Simulation summary

According to r²SCAN, As$_2$In$_3$LiS$_2$ in P-4m2, tetragonal has a net magnetic moment of 0.00 μB per formula unit.